First-principles data

Crystal	Symmetry	Functional	Result
Mo4S5Te3	Pm	PBE+D3(BJ)	unit cell volume (12 atoms) 237.2 Å³; volume per atom 19.77 Å³
Ba-Ni-Ga compound BaNi2Ga	P63/mmc	r2SCAN meta-GGA	unit cell volume (8 atoms) 166.6 Å³; volume per atom 20.83 Å³
Ti-Pt-Al compound TiPtAl2	P21/m	PET-OMat-S (machine-learned potential)	unit cell volume (8 atoms) 123.4 Å³; volume per atom 15.42 Å³
CsAlH2 (cesium aluminum hydride)	Cmcm	DFT (PBEsol)	unit cell volume (Z = 4) 365.9 Å³